Compound & Symmetry & Method & Remark & Formation energy [eV/atom] & experimental value \\
\hline
lithium metaborate & Pnma & r2SCAN+rVV10 & - & -2.6 & LiBO2 (P21/c): formation enthalpy = -1032.2 kJ/mol (298.15 K) \\
Ag2ScRuO5 & P1 & DFT (r2SCAN) & - & -1.5 & - \\
Nd₄TlRb₃Te₈ & R3̄m & r2SCAN+rVV10 & - & -1.6 & - \\
Al₃IrCo₂ & P4/mmm & DFT (r2SCAN) & - & -0.7 & - \\
Fe₂PrGe₂ & I4/mmm & DFT (r2SCAN) & - & -0.4 & - \\
green phase CuYb₂BaO₅ & - & r2SCAN+D4 & - & -2.8 & - \\
C₁₀H₁₄N₈O₂ & P1̄ & r2SCAN+rVV10 & - & -0.2 & - \\
InPtSr₂O₆ & P2₁/c & DFT (r2SCAN) & - & -2.0 & - \\
huntite-type gadolinium ferroborate & - & r2SCAN+D3 & - & -2.4 & - \\
MnU₂ & P6/mmm & DFT (PBEsol) & - & 0.0 & - \\
Al₂ZnCuCa₂Sb₂O₁₂ & P4₂/n & DFT (r2SCAN) & - & -2.3 & - \\
SnAg₃Ba₂ & Fmmm & DFT (r2SCAN) & - & -0.4 & - \\
strontium boride & Pm3̄m & BLYP & - & -0.5 & formation enthalpy = -50.4 kcal/mol (298 K) \\
Hf3ZrO8 & P1 & vdW-DF & doubtful: it includes the strain energy of another functional's geometry & -3.7 & - \\
BaCaAg2As2 & P-3m1 & r2SCAN+rVV10 & - & -0.9 & - \\
V₁₂GaO₃₀ & Pmm2 & DFT (r2SCAN) & - & -2.4 & - \\
Ga₄PBiSb₂ & R3m & DFT (r2SCAN) & - & -0.2 & - \\
Ga₃La₄ & R3̄ & DFT (r2SCAN) & - & -0.5 & - \\
Zn₇CaO₈ & P3m1 & DFT (r2SCAN) & - & -1.8 & - \\
MnTlK₂I₆ & P1 & r2SCAN+U+rVV10 & - & -1.0 & - \\
zirconium monosulfide & P4/nmm & DFT (r2SCAN) & - & -1.7 & - \\
Ag₂CaSe₂ & I4/mmm & hybrid DFT (HSE06) & - & -0.8 & - \\
MgLaBaSbO₆ & F4̄3m & DFT (r2SCAN) & - & -2.8 & - \\
In₄Te₂Se₃ & P3̄m1 & rev-vdW-DF2 & - & -0.4 & - \\
Zr₆GaN₄ & Cmcm & DFT (r2SCAN) & - & -1.6 & - \\
elemental iron & Cmcm & DFT (r2SCAN) & - & 0.1 & - \\
Al₂PSbO₈ & Cmmm & DFT (LDA) & doubtful: it includes the strain energy of another functional's geometry & -2.7 & - \\
AlTiSbO6 & P42nm & r2SCAN+U & - & -2.7 & - \\
RbSrSbCl6 & P312 & DFT (r2SCAN) & - & -1.9 & - \\
Mn₅As₃O₁₂Cl & P6₃/m & r2SCAN+U & - & -1.8 & - \\
Cu₆Ca₃P₅ & Pmmn & DFT (r2SCAN) & - & -0.7 & - \\
ordered Mg₀.₂₅Hg₀.₃₇₅Zn₀.₃₇₅Se & P3m1 & r2SCAN+D3(BJ) & doubtful: it includes the strain energy of another functional's geometry & -0.7 & - \\